Simulation summary

Crystal & Space group & Method & Result \\
\hline
PaTl$_2$Po$_3$ & C2/m, No. 12 & r²SCAN+rVV10 & convex hull distance ΔE$_{hull}$ 0.0 meV atom⁻¹; cohesive energy (E$_{coh}$) 3.64 eV per atom; ρ$_{calc}$ 9.30 g/cm^3; formation energy with SOC -0.390 eV per atom \\
yttrium iridium oxide (Y$_6$IrO$_{12}$) & R$\bar{3}$, No. 148 & r2SCAN & convex hull distance ΔE$_{hull}$ 0.0 meV atom⁻¹; cohesive energy (E$_{coh}$) 6.73 eV per atom; ρ$_{calc}$ 5.95 g/cm^3; formation energy with SOC -3.263 eV per atom \\
CsSeS & P$\bar{1}$, No. 2 & r²SCAN+rVV10 & convex hull distance ΔE$_{hull}$ 49 meV atom⁻¹; cohesive energy (E$_{coh}$) 3.01 eV per atom; ρ$_{calc}$ 3.84 g/cm^3 \\
rubidium niobium vanadium chloride (RbNb$_3$VCl$_{11}$) & Pnma, No. 62 & r²SCAN+U & convex hull distance ΔE$_{hull}$ 0.0 meV atom⁻¹; ρ$_{calc}$ 3.46 g/cm^3 \\
CaCeO$_2$Te & I4mm, No. 107 & r2SCAN & convex hull distance ΔE$_{hull}$ 24 meV atom⁻¹; cohesive energy (E$_{coh}$) 5.78 eV per atom; ρ$_{calc}$ 5.66 g/cm^3; formation energy with SOC -2.979 eV per atom \\
potassium protactinium selenide (K$_2$Pa$_2$Se$_5$) & Cmce, No. 64 & r²SCAN+rVV10 & convex hull distance ΔE$_{hull}$ 1 meV atom⁻¹; cohesive energy (E$_{coh}$) 4.88 eV per atom; ρ$_{calc}$ 6.25 g/cm^3; formation energy with SOC -1.657 eV per atom \\
Rb$_7$O$_2$Br$_3$ & I4/mmm, No. 139 & r²SCAN+rVV10 & convex hull distance ΔE$_{hull}$ 17 meV atom⁻¹; cohesive energy (E$_{coh}$) 2.88 eV per atom; ρ$_{calc}$ 3.56 g/cm^3 \\
Na4HgBr4 & I4/m & r²SCAN+rVV10 & convex hull distance ΔE$_{hull}$ 109 meV atom⁻¹; cohesive energy (E$_{coh}$) 2.74 eV per atom; ρ$_{calc}$ 3.76 g/cm^3; formation energy with SOC -1.478 eV per atom \\